Computed values

- Ag6SeF12 [R-3, rhombohedral]: r²SCAN bulk modulus 61 GPa
- Zr3Rh2PtZn3 intermetallic [P-62m, hexagonal]: r²SCAN bulk modulus 155 GPa
- epsilon-titanium(II) oxide: r2SCAN+U bulk modulus 191 GPa
- CuCr2O5 [C2/c]: r2SCAN+U bulk modulus 177 GPa
- barium tin oxide (Ba6SnO8) [Fm-3m, cubic], in the unit cell of Sr6SnO8: SevenNet-0 (machine-learned potential) bulk modulus 160 GPa
- SrLa2Ag2Al7 intermetallic [R-3m, rhombohedral]: r²SCAN bulk modulus 72 GPa
- Ir7Pt intermetallic [Fmm2, orthorhombic]: PET-OMat-S (machine-learned potential) bulk modulus 321 GPa
- Pd7In intermetallic [Fm-3m, cubic]: HSE bulk modulus 166 GPa
- iron thiosilicate [Pnma, orthorhombic]: r²SCAN bulk modulus 70 GPa
- Pd6CoAl2 intermetallic [Fmmm, orthorhombic]: GGA-PBEsol (remark: not the ground state) bulk modulus 184 GPa
- ordered Ni3Cd0.5Zn0.5B2 [C2/m, monoclinic]: r²SCAN bulk modulus 195 GPa
- tantalum(II) oxide [Pm-3m, cubic]: r²SCAN bulk modulus 284 GPa
- LiO2I [P42/ncm]: SevenNet-l3i5+D3(BJ) (machine-learned potential) bulk modulus 54 GPa
- VSiO(PO4)2 [P-1, triclinic]: r2SCAN+U bulk modulus 27 GPa
- WIr5Al4 intermetallic [P4/mmm, tetragonal]: PET-OMat-S (machine-learned potential) bulk modulus 248 GPa
- Cu2Al intermetallic [Cmcm, orthorhombic]: r²SCAN bulk modulus 146 GPa
- strontium palladium copper antimonide (Sr2PdCu4Sb3) [P-4m2, tetragonal]: r²SCAN bulk modulus 75 GPa
- lithium cadmium aluminum telluride (LiCd2AlTe4) [I-4, tetragonal]: r2SCAN+rVV10 bulk modulus 37 GPa
- Ta3P6TeO24 [R3]: r²SCAN bulk modulus 52 GPa
- La6Bi3Te2Se [C2/m, monoclinic]: r2SCAN+rVV10 bulk modulus 58 GPa
- Ba3SrAu intermetallic [Pm-3m, cubic]: r²SCAN bulk modulus 16 GPa
- ScCrMn [I212121]: r²SCAN bulk modulus 62 GPa
- rocksalt indium(III) phosphide [Fm-3m, cubic]: r²SCAN bulk modulus 85 GPa; vs observed: bulk modulus 130 GPa (NaCl, high-pressure phase, extrapolated to zero pressure, ADXD)
- Ga3O3N [R-3m]: r2SCAN+rVV10 bulk modulus 218 GPa